Calculated properties

* trigonal Re3Se4Te2 in P-3m1, trigonal: DFT-LDA (remark: another spin order may be lower) magnetic moment per formula unit 2.39 μB
* B20 MnSi: r²SCAN M_tot per f.u. 1.94 μ_B
* CuV2S4 in F-43m: r²SCAN total spin moment 3.00 μB per formula unit
* A15 V3Si in Pm-3n: AM05 total spin moment 0.00 μB per formula unit
* orthorhombic Zn4La in Cmcm, orthorhombic: r²SCAN total spin moment 0.00 μB per formula unit
* NaTlFe2O4 in C2: r²SCAN (remark: doubtful: it relaxed to a cell whose proportions differ from the given one's by over 8%) magnetic moment per formula unit 0.00 μB
* triclinic HfNiSe4 in P-1, triclinic: r²SCAN+rVV10 total magnetization 0.00 μB per formula unit
* orthorhombic V7CoCu8O32 in Fmm2, orthorhombic: r²SCAN+U+rVV10 net magnetic moment 0.00 μB per formula unit
* rhombohedral Zr5Ge2Te4 in R-3m, rhombohedral: r²SCAN+D4 M_tot per f.u. 0.00 μ_B
* orthorhombic GeS: r²SCAN+rVV10 magnetic moment 0.00 μB/formula unit
* tetragonal AlIrPt2Co2 in P4mm, tetragonal: TPSS (remark: another spin order may be lower) total magnetic moment 3.83 μB per formula unit
* monoclinic Ta2Cd4O9 in P21/c, monoclinic: r²SCAN total magnetic moment per formula unit 0.00 μB